Simulation summary

Task: estimate the r2SCAN meta-GGA result for Zr2CoRh (Pmc21).
Answer: maximum ρλ over the transport axes 35.4 ×10⁻¹⁶ Ω m²